When Cu4MnCl6F in F-43m is calculated with r²SCAN+U (remark: metallic, and in good metals electrons carry most of the heat), the bulk modulus divided by modulus of rigidity is 5.14, the longitudinal sound velocity is 4.10 km s⁻¹, the transverse speed of sound is 1.61 km s⁻¹, the Debye-averaged speed of sound is 1.83 km s⁻¹, the Θ_D is 193 K and the glass limit of κ_lat is 0.51 W/mK.

When a neutral Sc antisite on the Bi site in Sc10Ga3Bi3 in P-62m (32 atoms/cell) is calculated with hybrid DFT (HSE06), the near-Fermi-level density of states (DOS, window half-width ≈ 0.4 eV) is 0.572 states/eV per atom.

When the (110) surface plane of Rb2NaCoF6 in Immm (half a plane of Rb termination above F, from the bulk band edges) is calculated with r²SCAN+U, the surface ionization potential (IP) is 5.98 eV.

We ran DFT-PBEsol on the (110) surface plane of Na5H4F in C2/m (9.5 Å slab) and found that its surface energy is 0.60 J/m2.

We ran hybrid DFT (HSE06) on RuIr3 in Pmmm and found that its near-Fermi-level density of states (DOS, window half-width ≈ 0.2 eV) is 0.675 states/eV per atom and its Fermi velocity averaged over the Fermi surface is 6.667 10⁵ m/s.

When the (001) surface plane of Rb2Gd4Cu4S9 in C2/m (RbCuS termination above S, from the bulk band edges) is calculated with DFT (r2SCAN), the CBM depth below vacuum is 2.80 eV.

We ran r²SCAN+rVV10 on the tetragonal NbRu (111)/hexagonal Sr (10-11) interface and found that its W_sep is 2.92 J/m2, its closest atomic contact across the interface is 3.16 Å and its contact potential V_c is 1.85 eV.

We ran r²SCAN+rVV10 on Sr4SbS2 in Cmcm and found that its number of electrons per f.u. not assigned to any atom is 0.33.

We ran r²SCAN+rVV10 on K5NaO2Se in P4/mmm and found that its energy separation ΔE to the next valence band is 0.00 eV.

When K2Li4PSb in Pmm2 is calculated with HISS+SOC, the computed VBM–CBM gap is 1.56 eV.

When Ge8Te7Se in R3m is calculated with HSE06 + SOC, the intrinsic charge-carrier density (n_i, 300 K) is 4.2e+14 per cm³, the intrinsic charge-carrier density (n_i, 600 K) is 2e+17 per cm³ and the intrinsic charge-carrier density (n_i, 900 K) is 2.4e+18 per cm³.

When LiInS2 in I4/mcm is calculated with PET-OMAD-S (machine-learned potential), the lowest zone-centre optic mode frequency (negative when imaginary) is -153.8 1/cm.

We ran hybrid DFT (HSE06) on S vacancy in Ca2SiS4 in Pnma (site 8d at 0.17 0.54 0.27) (remark: further charges may be stable) and found that its (+2/+1) thermodynamic transition level above the valence band edge is 1.59 eV, its (+2/+1) thermodynamic transition level below the conduction band edge is 2.66 eV, its (+1/0) thermodynamic transition level above the valence band edge is 1.85 eV and its (+1/0) thermodynamic transition level below the conduction band edge is 2.41 eV.

When Hf4Ta4GaSi3 in P2 is calculated with DFT (r2SCAN), the near-Fermi-level density of states (DOS, window half-width ≈ 0.4 eV) is 0.464 states/eV per atom, the G_H is 124.9 GPa, the aggregate Young's modulus Y (VRH) is 303.7 GPa, the HfTaGa–HfTaSi mixing energy (Ima2 endmembers as reference) is -3.148 meV atom⁻¹, the Poisson's ratio (Hill) is 0.216 and the v_L (polycrystal) is 5.208 km s⁻¹.

When WMn5 in F-43m is calculated with DFT (r2SCAN), the tungsten 5d density of states at the Fermi energy per eV per tungsten atom is 0.54 and the manganese 3d density of states at the Fermi energy per eV per manganese atom is 0.62.

When MgYPt2 in Fm-3m is calculated with hybrid DFT (HSE06), the near-Fermi-level density of states (DOS, window half-width ≈ 0.2 eV) is 0.424 states/eV per atom and the Fermi velocity averaged over the Fermi surface is 9.114 10⁵ m/s.

We ran GAM on Pt2CuAl in Pmmm and found that its lowest zone-centre optic mode frequency (negative when imaginary) is 97.18 1/cm.

When Rb2PrCl5 in Pnma is calculated with r²SCAN+rVV10, the rms displacement u_rms of Rb along [100] at T = 298 K is 0.153 Å, the r.m.s. amplitude of vibration of rubidium parallel to the b axis at 298 K is 0.139 Å, the Rb c-axis RMS displacement at 298 K is 0.159 Å, the rms displacement u_rms of Pr along [100] at T = 298 K is 0.129 Å, the r.m.s. amplitude of vibration of praseodymium parallel to the b axis at 298 K is 0.104 Å and the Pr c-axis RMS displacement at 298 K is 0.118 Å.

We ran DFT (r2SCAN) on Ba2LaZn6 in P6/mmm and found that its computed VBM–CBM gap is 0.00 eV.

We ran r²SCAN+rVV10 on C6H6CeNO8S in P-1 and found that its elastic stiffness constant C44 is 22.4 GPa, its elastic stiffness constant C55 is 14.1 GPa, its elastic stiffness constant C66 is 8.3 GPa, its elastic stiffness constant C14 is -3.2 GPa, its elastic stiffness constant C15 is 1.7 GPa and its elastic stiffness constant C16 is -2.3 GPa.

We ran DFT (r2SCAN) on beta-CrPO4 in Cmcm and found that its first peak position above the first inflection point is 0.9 eV.

When Pt2ZnGe2 in P-3m1 (at 2 GPa) is calculated with HSE03, the computed VBM–CBM gap is 0.00 eV.

We ran r²SCAN+U on MnCr2F8 in I-42m and found that its m(Mn) is 4.22 μ_B and its m(Cr) is 2.40 μ_B.

When rynersonite (CaTa2O6) is calculated with PBE0, the formation energy is -3.14 eV per atom.